Simulation summary

Crystal	Space group	Case	Method	Formation energy of H⁺ with the Fermi level at the H donor level [eV]
La2Be2O5	C2/c	interstitial H	derived from HSE06, and from the study of a defect (r2SCAN, against HSE06's band edges)	1.72